Computed values

formula & symmetry & system & method & Seebeck coefficient at 900 K (doping 1e+18 per cm³) [μV/K] & Seebeck coefficient at 900 K (doping 1e+19 per cm³) [μV/K] & Seebeck coefficient at 900 K (doping 1e+20 per cm³) [μV/K] & Seebeck coefficient at 900 K (doping 1e+21 per cm³) [μV/K] \\
\hline
KMgCl3 & P4/mbm & holes & r2SCAN + SOC & 802 & 604 & 406 & 213 \\
Ag2CuAsS4 & I-4 & electrons & HSE06 + SOC & -508 & -321 & -186 & -99 \\